Calculated properties

Q: What does r2SCAN give for Ge-III?
A: The unit cell volume (12 atoms) is 250.9 Å³.

Task: estimate the LDA result for Ba2H2BrI (P4mm, No. 99).
Answer: unit-cell volume (6 atoms) 149.8 Å³ and volume per atom 24.97 Å³

Task: estimate the SG4 result for ordered Zr0.25Ti0.75O2 (Pm, No. 6).
Answer: cell volume 145.4 Å³ and number of atoms in the cell 12

Q: What does EAM (force field) give for Co2Cu2Al (R-3m)?
A: The volume of the unit cell (hexagonal axes, 15 atoms) is 185.2 Å³.

Q: What does r2SCAN give for PdPt5CoAl2 (Fmm2)?
A: The unit cell volume is 517.4 Å³ and the number of atoms in the cell is 36.

Task: estimate the r2SCAN result for Cs2Au2Bi (P-3m1, No. 164).
Answer: volume of the conventional unit cell (10 atoms) 404.3 Å³

Q: What does PBE+U give for ordered KTa0.5Nb0.5O3 (R3m, No. 160)?
A: The unit cell volume (hexagonal axes, 30 atoms) is 395.3 Å³ and the volume per atom is 13.18 Å³.

Task: estimate the PBEsol result for YScPtPd (F-43m, No. 216).
Answer: unit cell volume (Z = 4) 304.4 Å³

Q: What does HSE06 give for ZnAlAsSe (R3m, No. 160)?
A: The cell volume V (hexagonal axes, 12 atoms) is 276.1 Å³.

Task: estimate the r2SCAN+rVV10 result for Ag3SnTe4 (I-42m, No. 121).
Answer: conventional cell volume (Z = 2) 513.8 Å³ and volume per atom 32.11 Å³

Task: estimate the HSE06 result for Sr3CaCu2Sb2 (P-4m2).
Answer: volume of the unit cell 234.7 Å³, number of formula units Z 1 and volume per atom 29.34 Å³

Q: What does r2SCAN give for Th3Al2C4 (P2/m, No. 10)?
A: The unit cell volume (Z = 1) is 150.9 Å³.

Task: estimate the MACE-MPA-0 (machine-learned potential) result for PdPtGe (P6_3mc, No. 186).
Answer: unit-cell volume 97.22 Å³ and number of atoms in the cell 6

Task: estimate the r2SCAN result for CsGa6 (Pm-3m, No. 221).
Answer: cell volume V (Z = 1) 216.5 Å³ and volume per atom 30.92 Å³

Q: What does PBEsol+SOC give for ordered Be2Hf0.25Zr0.75 (Fmmm, No. 69)?
A: The volume of the unit cell is 633.3 Å³ and the number of atoms in the cell is 48.

Task: estimate the r2SCAN result for TiNb6In (Amm2, No. 38).
Answer: unit-cell volume 292.7 Å³ and number of atoms in the cell 16

Q: What does PBEsol give for GaAl7Sb4As4 (Pmm2, No. 25)?
A: The unit cell volume is 415.3 Å³ and the number of formula units Z is 1.

Q: What does HSE06 give for Zn6Ta3VO16 (Cm, No. 8)?
A: The unit cell volume is 625.9 Å³ and the number of formula units Z is 2.

Q: What does rev-vdW-DF2 give for In2Ga2AlP5 (I-4m2, No. 119)?
A: The volume of the conventional unit cell is 459.1 Å³ and the number of formula units Z is 2.

Task: estimate the PBEsol result for ScNiP (Pnma, No. 62).
Answer: volume of the unit cell (12 atoms) 162.6 Å³ and volume per atom 13.55 Å³

Task: estimate the LDA result for TiMo7 (C2/m, No. 12).
Answer: volume of the unit cell 240.5 Å³, number of atoms in the cell 16 and volume per atom 15.03 Å³

Q: What does MACE-MPA-0 (machine-learned potential) give for MgCd2Bi2 (P-3m1, No. 164)?
A: The unit-cell volume (5 atoms) is 147.1 Å³.

Q: What does rVV10 give for ScF3 (Pm-3m)?
A: The unit-cell volume is 67.04 Å³ and the number of formula units Z is 1.

Q: What does PBEsol give for MgZnSn2As4 (Pc, No. 7)?
A: The unit cell volume is 419.9 Å³ and the number of formula units Z is 2.